With r²SCAN, we obtain for YNi4O8 in R-3m a cell volume (hexagonal axes, 39 atoms) of 454.0 Å³.

Calculations on LiGe2 in Cmcm with r²SCAN yield a cell volume of 204.7 Å³, a number of atoms in the cell of 12 and a volume per atom of 17.06 Å³.

Calculations on rhombohedral S1 Se4 Zn5 in No. 160 with GGA-PBEsol yield a cell volume (hexagonal axes) of 649.8 Å³ and a number of formula units Z of 3.

Calculations on MgPtSi in Pnma with TM yield a cell volume of 188.1 Å³ and a number of formula units Z of 4.

With PET-MAD-S 1.6 (machine-learned potential), we obtain for rhombohedral Ga1 Ir1 in No. 166 a cell volume (hexagonal axes, Z = 3) of 85.65 Å³ and a volume per atom of 14.27 Å³.

With r²SCAN+rVV10, we obtain for cubic Ba1 Bi1 in No. 221 a cell volume (Z = 1) of 78.40 Å³.

With r²SCAN+rVV10, we obtain for orthorhombic Mg1 N4 Sn5 in No. 25 a cell volume of 1831 Å³, a number of atoms in the cell of 80 and a volume per atom of 22.89 Å³.

Calculations on tetragonal Cl3 O1 Ta1 in No. 136 with r²SCAN yield a cell volume of 487.2 Å³ and a number of atoms in the cell of 20.

Calculations on CsCl-type NiSi with r²SCAN yield a cell volume of 21.94 Å³ and a number of atoms in the cell of 2.

Calculations on Cu3Au-type Pt3Cd with r²SCAN yield a cell volume (Z = 1) of 64.59 Å³ and a volume per atom of 16.15 Å³.

With r²SCAN+rVV10, we obtain for tetragonal Te4 Ti1 in No. 124 a cell volume (Z = 2) of 292.6 Å³.

With HSE, we obtain for tetragonal Ba1 Bi4 Cs4 Sr3 in No. 121 a cell volume of 1248 Å³ and a number of formula units Z of 2.

Calculations on W3Mo3PtAg in Pmmm with PET-MAD-S 1.6 (machine-learned potential) yield a cell volume (Z = 1) of 125.1 Å³.

With r²SCAN+rVV10, we obtain for monoclinic Au1 Se3 Sr1 Y1 in No. 11 a cell volume of 307.3 Å³, a number of atoms in the cell of 12 and a volume per atom of 25.61 Å³.

With HSE, we obtain for tetragonal Ga1 Ge1 Sc1 Te4 in No. 82 a cell volume of 497.9 Å³ and a number of formula units Z of 2.

With r²SCAN, we obtain for cubic Ag2 Ca1 Lu1 in No. 225 a cell volume of 370.6 Å³ and a number of atoms in the cell of 16.